Computed values

Task: estimate the r2SCAN+rVV10 result for monoclinic cesium aluminum telluride CsAlTe3 (space group P21/c).
Answer: electron density of states mass 2.2 m_e, effective density of conduction states at 300 K 8.3e+19 per cm³, distance to the next conduction band 0.01 eV, hole mass 1.0 m_e, hole density of states mass 1.2 m_e and effective density of valence states at 300 K 3.2e+19 per cm³

Q: What does r2SCAN+rVV10 give for Rb2KHTe (space group P4/mmm)?
A: The electron density of states mass is 0.45 m_e, the effective density of conduction states at 300 K is 7.7e+18 per cm³, the distance to the next conduction band is 0.49 eV, the hole mass is 1.0 m_e, the hole density of states mass is 1.4 m_e and the effective density of valence states at 300 K is 4.1e+19 per cm³.